Calculated properties

BaIn₂Te₄ [#97] | DD-PBE0 | theoretical band-gap energy 1.68 eV
LiCrMo₂O₈ [#2], T = 300 K | r2SCAN+U | cubic anharmonic force as a percentage of the harmonic force at classical thermal displacements 14 | percentage contribution of four-phonon processes to the scattering of heat-carrying phonons 18 | 100 × κC/(κP + κC) 28
RhCu₄Au₃ [#139] | r2SCAN | distance between the nearest copper and gold atoms 2.62 Å | distance between the nearest rhodium and copper atoms 2.62 Å
CaSnSeO₆ [#149] | SevenNet-l3i5 (machine-learned potential) | V/N 13.2 Å³/atom
Mg₃Ba/HfO₂ | r2SCAN (remark: a learned potential made the glass) | vacuum WF of the gate electrode with the dielectric removed 2.49 eV
MnSn [#191] | r2SCAN | L* 79 | a* -1 | yellowness (b*) 6 | CIE 1976 a,b chroma 6
PtInSi [#129] | MACE-MPA-0 (machine-learned potential) | V/N 19.1 Å³/atom
Gd₃CuO₆ [#2] | SevenNet-l3i5+D3(BJ) (machine-learned potential) | lowest optical-branch frequency at the BZ center (negative for an imaginary mode) 76.31 cm⁻¹
CoU2S5 [C2/c] | HSE06 | theoretical minimum direct band gap 0.98 eV
Ba₃SrTa₂O₉ [#176], (0001)-plane biaxial strain: +2.4%, cell clamped out of plane | PBEsol | electron band mass 1.10 m0
RuAg₂Zn₅ [#139] | r2SCAN | interband contribution to ε2 at 3 eV 16 | interband contribution to ε2 at 5 eV 7.8
TaPd₄Cu₅ [#2] | r2SCAN | plasma frequency 3.77 eV | rms electron group velocity at EF 4.27 ×10⁵ m/s | interconnect figure of merit ρλ 15.9 ×10⁻¹⁶ Ω m² | plasma frequency along the direction where it is lowest 3.29 eV | ħω_p (max) 4.52 eV | ρλ product along the best axis 11.0 ×10⁻¹⁶ Ω m²
Fm-3m BaS(100) on P21/c La2SiO5(010) | r2SCAN+rVV10 | work of separation (WoS) 0.63 J/m^2 | d_min (film–substrate) 2.63 Å | interface dipole -0.29 eV
Eu₃Rh [#62] | r2SCAN | modulus of rigidity (G) 14.0 GPa | Young's modulus of elasticity 36.4 GPa | Poisson's ratio (μ) 0.30 | calculated density 7.52 g/cm³ | incompressibility K 30.0 GPa | AU 0.47
SrCa2Co3N3 [Pmmm] | r2SCAN (remark: without scattering by spins) | lattice thermal conductivity along the a axis at room temperature from the Boltzmann transport equation with r2SCAN 37.10 W/mK | BTE-calculated b-direction phonon thermal conductivity κph at room temperature in r2SCAN 18.56 W/mK | lattice thermal conductivity along [001] at room temperature obtained by solving the BTE with r2SCAN force constants 5.83 W/mK | direction-averaged phonon thermal conductivity of the isotopically pure crystal at room temperature from the Boltzmann transport equation with r2SCAN 20.72 W/mK | lattice thermal conductivity along the most conductive direction at room temperature (BTE, r2SCAN) 37.10 W/mK
Mg₃SeS₂ [#71], missing selenium atom (V_Se) | DD-RSH-CAM (remark: further charges may be stable) | trap level Et − Ev (+/2+) 2.25 eV | trap depth Ec − Et (+/2+) 1.52 eV | trap level Et − Ev (0/+) 2.65 eV | trap depth Ec − Et (0/+) 1.13 eV
Y₅Rh₂Sn [#140], 119Sn nuclear gamma resonance (NGR) spectrum | r2SCAN | isomer shift (IS) at the Sn site relative to CaSnO₃ or SnO₂ 1.76 mm/s | ΔEQ(Sn) 0.21 mm/s | electric field gradient (EFG) Vzz at tin nuclei -2.53 ×10²¹ V/m² | electric field gradient asymmetry η at the tin nucleus 0.00
CdPb₂O₂At₂ [#12] | HSE06 | theoretical band-gap energy 2.57 eV
Ca3Ag5F12 [P-62m] | r2SCAN | Ag 4d PDOS at EF (states/eV/Ag atom) 0.62 | Ca 3d PDOS at EF (states/eV/Ca atom) 0.003 | F 2p PDOS at EF (states/eV/F atom) 0.098
BaMg₂Ga₆ [#71], (100) face, slab thickness = 4.3 Å | r2SCAN | work function Φ 3.15 eV
Zn₂MnSbO₆ [#1] | r2SCAN+U | maximum spin moment within an atomic sphere 3.35 μB
Cu₂Zn₇Ga₂ [#12] | r2SCAN | electric field gradient (EFG) Vzz at copper nuclei -0.83 ×10²¹ V/m² | electric field gradient asymmetry η at the copper nucleus 0.17 | abs(CQ) for Cu 4.43 MHz | Cu NQR frequency ν_NQR (highest line) 2.23 MHz | electric field gradient (EFG) Vzz at gallium nuclei -3.89 ×10²¹ V/m² | electric field gradient asymmetry η at the gallium nucleus 0.91
LiAc₂HS₃ [#71] | r2SCAN | distance between the nearest lithium and hydrogen atoms 2.11 Å | distance between the nearest lithium and sulfur atoms 2.25 Å | distance between the nearest actinium and sulfur atoms 2.98 Å
Ca₃Pd₄Si₄ [#71] | the RPA on formation and cohesion (on r2SCAN's orbitals) | atomisation energy per atom within the random phase approximation (RPA) 4.07 eV/atom | energy of formation from the elements within the RPA -0.723 eV/atom